Simulation summary

* Zn4Cu4As3P in I4mm: HSE06 electronic density of states near the Fermi level (within about 0.4 eV) 0.187 states/eV per atom
* orthorhombic LiCoAsO4 in Pnma: r2SCAN+U (remark: without LO-TO splitting) highest optical phonon frequency at Γ 883 cm^-1
* chalcopyrite AgGaS2 in I-42d, Ga self-interstitial: r2SCAN with HSE06 band edges (remark: further charges may be stable) (2+/1+) double donor level above the valence band 0.54 eV, (2+/1+) double donor level below the conduction band 1.71 eV, (1+/0) donor level above the valence band 2.22 eV, (1+/0) donor level below the conduction band 0.03 eV
* rhombohedral Ba3LaY3O9 in R3: PBEsol lowest optical phonon frequency at Γ (imaginary shown as negative) 73.89 cm^-1, mean electronic dielectric constant ε∞ 4.290, mean long-wavelength refractive index 2.071, optical birefringence (extraordinary minus ordinary) 0.015